Computed values

Bi2RhSr (space group No. 63); r2SCAN+rVV10; formation energy: -0.56 eV per atom
AgAl2LiMgO8Zn3 (space group No. 1); DFT-r2SCAN; formation energy: -2.22 eV per atom
pyrochlore neodymium zirconate; DFT-r2SCAN; formation energy: -3.75 eV per atom [experiment: formation enthalpy = -4122 kJ/mol, or -3.8835 eV/atom (298 K)]
Ru2Sn3 (space group I-42m); DFT-r2SCAN; formation energy: 0.03 eV per atom
AlCr2N3Y6 (space group No. 12); AM05 (remark: not the ground state; doubtful: it includes the strain energy of another functional's geometry); formation energy: -0.68 eV per atom
InSiTi2 (space group No. 123); PET-OMat-S (machine-learned potential); formation energy: -0.36 eV per atom
ClIMn (space group No. 14); r2SCAN+U+rVV10; formation energy: -1.22 eV per atom
MgO6PtSc2 (space group No. 148); DFT-r2SCAN; formation energy: -2.64 eV per atom